Computed values

[r2SCAN] HfZrO4 (#7), V_Hf-H_i pair, an ordered alloy: metastable (2-/1-) charge transition level above the VBM = 0.94 eV, metastable (3-/2-) charge transition level above the VBM = 0.64 eV